{"formula": "LaPt2SnP", "sg": "P4/nmm", "xc": "r2SCAN", "E_form [eV atom⁻¹]": -1.07}
{"formula": "Mg4PdAu5", "sg": "P4/mmm", "xc": "r2SCAN", "E_form [eV atom⁻¹]": -0.53}